Calculated properties

Stillinger-Weber (force field) run on orthorhombic Zn4SSe2Te in Pmm2 finished: cell volume V = 188.8 Å³, number of formula units Z = 1
PBE run on chalcopyrite magnesium germanium diphosphide finished: cell volume V (16 atoms) = 365.6 Å³
LDA run on monoclinic Zn3SiGe2P6 in C2 finished: cell volume V = 452.8 Å³, number of formula units Z = 2, volume per atom = 18.87 Å³
PBEsol run on orthorhombic lanthanum yttriate in Pmn21 finished: cell volume V (20 atoms) = 280.7 Å³, volume per atom = 14.04 Å³
rVV10 run on orthorhombic C7H13Cl2N in P212121 finished: cell volume V = 840.0 Å³, number of atoms in the cell = 92
r2SCAN run on monoclinic Ba5Zr2P3 in P2/m finished: cell volume V = 1665 Å³, number of formula units Z = 4
PET-MAD-S 1.6 (machine-learned potential) run on TaNbC2 in R-3m finished: cell volume V (hexagonal axes) = 134.6 Å³, number of formula units Z = 3
PBEsol run on tetragonal Li2Pd3PtH2 in P4/mmm finished: cell volume V = 85.68 Å³, number of formula units Z = 1, volume per atom = 10.71 Å³
r2SCAN run on Sr2MgPt4In3 in P-4m2 finished: cell volume V (Z = 1) = 231.0 Å³, volume per atom = 23.10 Å³
PBEsol run on rhombohedral ZnAl2SnO6 in R3 finished: cell volume V (hexagonal axes) = 293.7 Å³, number of atoms in the cell = 30
MS0 run on orthorhombic BaMg2Cu2 in Fmmm finished: cell volume V = 468.9 Å³, number of formula units Z = 4, volume per atom = 23.44 Å³
MACE-MPA-0 (machine-learned potential) run on monoclinic Co4TaZrSi4 in C2/m finished: cell volume V (20 atoms) = 259.5 Å³
r2SCAN run on Y7ScO12 in C2/c finished: cell volume V (80 atoms) = 1162 Å³
PBEsol run on tetragonal Sr4Sb2O in I4mm finished: cell volume V (Z = 2) = 416.1 Å³
vdW-DF3-opt2 run on monoclinic tantalum(V) chloride in C2/m finished: cell volume V (72 atoms) = 1853 Å³
PBE run on tetragonal ScCuCo2S4 in P4/mmm finished: cell volume V = 125.0 Å³, number of atoms in the cell = 8, volume per atom = 15.62 Å³
r2SCAN run on orthorhombic LaMgON in Pca21 finished: cell volume V (16 atoms) = 251.4 Å³
PET-OMat-S+D3(BJ) (machine-learned potential) run on tetragonal CdZrO2Br2 in P4mm finished: cell volume V (6 atoms) = 112.6 Å³
r2SCAN run on tetragonal Pb3GeSe4 in I4/mmm finished: cell volume V (16 atoms) = 445.4 Å³, volume per atom = 27.84 Å³
r2SCAN run on hexagonal SrCo2Si in P63/mmc finished: cell volume V (Z = 2) = 155.4 Å³
PBEsol run on cubic dimagnesium iron hexahydride in Fm-3m finished: cell volume V = 254.4 Å³, number of atoms in the cell = 36, volume per atom = 7.066 Å³
r2SCAN run on cubic holmium digallide in Fd-3m finished: cell volume V (Z = 8) = 469.4 Å³
mBEEF run on tetragonal MgCo2Pb in P4/mmm finished: cell volume V = 57.89 Å³, number of formula units Z = 1, volume per atom = 14.47 Å³
PBEsol run on CsKLi2ZrS4 in P2 finished: cell volume V = 241.4 Å³, number of atoms in the cell = 9
HSE06 run on cubic PtSn in Pm-3m finished: cell volume V = 37.10 Å³, number of atoms in the cell = 2, volume per atom = 18.55 Å³
HSE06 run on Ga2Sn2S5 in Pna21 finished: cell volume V (36 atoms) = 880.9 Å³
PBE run on CoPd in R-3m finished: cell volume V (hexagonal axes) = 80.25 Å³, number of formula units Z = 3, volume per atom = 13.37 Å³
r2SCAN run on cubic CdZn in Fd-3m finished: cell volume V = 293.8 Å³, number of formula units Z = 8
r2SCAN+rVV10 run on cubic Fr2LaAgBr6 in Fm-3m finished: cell volume V = 1495 Å³, number of formula units Z = 4, volume per atom = 37.38 Å³
PET-OMat-S (machine-learned potential) run on trigonal TaVSiC3 in P3m1 finished: cell volume V = 72.60 Å³, number of formula units Z = 1
PBEsol run on tetragonal GeSi4C4Sn in I-4 finished: cell volume V (20 atoms) = 261.2 Å³
MACE-MPA-0 (machine-learned potential) run on rhombohedral aluminium nitride in R3m finished: cell volume V (hexagonal axes) = 321.3 Å³, number of formula units Z = 15, volume per atom = 10.71 Å³